Computed values

According to HSE06+SOC, electron transport in Ba4HfO6 (R-3c) has a thermopower S with 1e+18 carriers/cm³ at 600 K of -726 μV K⁻¹, a thermopower S with 1e+19 carriers/cm³ at 600 K of -528 μV K⁻¹, a thermopower S with 1e+20 carriers/cm³ at 600 K of -331 μV K⁻¹ and a thermopower S with 1e+21 carriers/cm³ at 600 K of -141 μV K⁻¹.

According to r2SCAN+SOC, p-type transport in Cs2SrV4O12 (P4/mmm) has a thermopower S with 1e+18 carriers/cm³ at 600 K of 739 μV K⁻¹, a thermopower S with 1e+19 carriers/cm³ at 600 K of 541 μV K⁻¹, a thermopower S with 1e+20 carriers/cm³ at 600 K of 344 μV K⁻¹ and a thermopower S with 1e+21 carriers/cm³ at 600 K of 160 μV K⁻¹.

According to r2SCAN+SOC, p-type transport in Ag2MgSiS4 (I-4) has a thermopower S with 1e+18 carriers/cm³ at 600 K of 749 μV K⁻¹, a thermopower S with 1e+19 carriers/cm³ at 600 K of 551 μV K⁻¹, a thermopower S with 1e+20 carriers/cm³ at 600 K of 354 μV K⁻¹ and a thermopower S with 1e+21 carriers/cm³ at 600 K of 169 μV K⁻¹.

At the r2SCAN+U+SOC level, p-type transport in Ca2Ni3O8 (C2/m) (remark: The undoped crystal's own electrons and holes change the coefficient by 10 μV/K or more up to 10¹⁹ per cm³ at 900 K, and the second set's often at heavier doping and lower temperature too. Those values hang on the gap, and on giving electrons and holes the same relaxation time. HSE06 gives these bands a gap of 2.47 eV) shows a thermopower S with 1e+18 carriers/cm³ at 600 K of 750 μV K⁻¹, a thermopower S with 1e+19 carriers/cm³ at 600 K of 553 μV K⁻¹, a thermopower S with 1e+20 carriers/cm³ at 600 K of 354 μV K⁻¹ and a thermopower S with 1e+21 carriers/cm³ at 600 K of 159 μV K⁻¹.

At the r2SCAN+SOC level, p-type transport in RbPaF6 (Cmme) (remark: The holes are so heavy that they may hop rather than move in bands, which the calculation assumes) shows a thermopower S with 1e+18 carriers/cm³ at 600 K of 831 μV K⁻¹, a thermopower S with 1e+19 carriers/cm³ at 600 K of 633 μV K⁻¹, a thermopower S with 1e+20 carriers/cm³ at 600 K of 435 μV K⁻¹ and a thermopower S with 1e+21 carriers/cm³ at 600 K of 236 μV K⁻¹.

According to HSE06+SOC, holes in SrCaGa4O8 (Imm2) has a thermopower S with 1e+18 carriers/cm³ at 600 K of 788 μV K⁻¹, a thermopower S with 1e+19 carriers/cm³ at 600 K of 590 μV K⁻¹, a thermopower S with 1e+20 carriers/cm³ at 600 K of 392 μV K⁻¹ and a thermopower S with 1e+21 carriers/cm³ at 600 K of 200 μV K⁻¹.

According to r2SCAN+SOC, electron transport in ordered Mg0.5Zn0.5S (Cm) has a thermopower S with 1e+18 carriers/cm³ at 600 K of -403 μV K⁻¹, a thermopower S with 1e+19 carriers/cm³ at 600 K of -213 μV K⁻¹ and a thermopower S with 1e+20 carriers/cm³ at 600 K of -71 μV K⁻¹.

At the HSE06+SOC level, p-type transport in ZnVO3F (P21/m) shows a thermopower S with 1e+18 carriers/cm³ at 600 K of 868 μV K⁻¹, a thermopower S with 1e+19 carriers/cm³ at 600 K of 670 μV K⁻¹, a thermopower S with 1e+20 carriers/cm³ at 600 K of 471 μV K⁻¹ and a thermopower S with 1e+21 carriers/cm³ at 600 K of 273 μV K⁻¹.

At the r2SCAN+SOC level, electron transport in Si2BAs (I-42d) (remark: The undoped crystal's own electrons and holes change the coefficient by 10 μV/K or more up to 10¹⁸ per cm³ at 300 K, up to 10¹⁹ at 600 K and up to 10²⁰ at 900 K, and the second set's often at heavier doping and lower temperature too. Those values hang on the gap, and on giving electrons and holes the same relaxation time. r2SCAN usually makes a gap too narrow. HSE06 gives these bands a gap of 0.58 eV) shows a thermopower S with 1e+18 carriers/cm³ at 600 K of -64 μV K⁻¹, a thermopower S with 1e+19 carriers/cm³ at 600 K of -242 μV K⁻¹, a thermopower S with 1e+20 carriers/cm³ at 600 K of -166 μV K⁻¹ and a thermopower S with 1e+21 carriers/cm³ at 600 K of -43 μV K⁻¹.

According to r2SCAN+SOC, holes in MgTe2O5 (Pbcn) has a thermopower S with 1e+18 carriers/cm³ at 600 K of 559 μV K⁻¹, a thermopower S with 1e+19 carriers/cm³ at 600 K of 362 μV K⁻¹, a thermopower S with 1e+20 carriers/cm³ at 600 K of 176 μV K⁻¹ and a thermopower S with 1e+21 carriers/cm³ at 600 K of 51 μV K⁻¹.

According to r2SCAN+SOC, electron transport in K2NiF4-type Ca2SiO4 (I4/mmm) has a thermopower S with 1e+18 carriers/cm³ at 600 K of -525 μV K⁻¹, a thermopower S with 1e+19 carriers/cm³ at 600 K of -328 μV K⁻¹ and a thermopower S with 1e+20 carriers/cm³ at 600 K of -148 μV K⁻¹.

At the HSE06+SOC level, p-type transport in MgS (R3m) shows a thermopower S with 1e+18 carriers/cm³ at 600 K of 746 μV K⁻¹, a thermopower S with 1e+19 carriers/cm³ at 600 K of 548 μV K⁻¹ and a thermopower S with 1e+20 carriers/cm³ at 600 K of 353 μV K⁻¹.

At the r2SCAN+SOC level, electron transport in Li2PbO3 (C2/c) shows a thermopower S with 1e+18 carriers/cm³ at 600 K of -469 μV K⁻¹, a thermopower S with 1e+19 carriers/cm³ at 600 K of -275 μV K⁻¹ and a thermopower S with 1e+20 carriers/cm³ at 600 K of -109 μV K⁻¹.

According to HSE06+SOC, p-type transport in β-BiNbO4 has a thermopower S with 1e+18 carriers/cm³ at 600 K of 659 μV K⁻¹, a thermopower S with 1e+19 carriers/cm³ at 600 K of 460 μV K⁻¹, a thermopower S with 1e+20 carriers/cm³ at 600 K of 262 μV K⁻¹ and a thermopower S with 1e+21 carriers/cm³ at 600 K of 73 μV K⁻¹.

At the r2SCAN+SOC level, electrons in Zn2ScSbO6 (R3) shows a thermopower S with 1e+18 carriers/cm³ at 600 K of -447 μV K⁻¹, a thermopower S with 1e+19 carriers/cm³ at 600 K of -254 μV K⁻¹ and a thermopower S with 1e+20 carriers/cm³ at 600 K of -94 μV K⁻¹.

At the r2SCAN+SOC level, electrons in Ba2ZnO3 (C2/c) shows a thermopower S with 1e+18 carriers/cm³ at 600 K of -476 μV K⁻¹, a thermopower S with 1e+19 carriers/cm³ at 600 K of -284 μV K⁻¹, a thermopower S with 1e+20 carriers/cm³ at 600 K of -136 μV K⁻¹ and a thermopower S with 1e+21 carriers/cm³ at 600 K of -72 μV K⁻¹.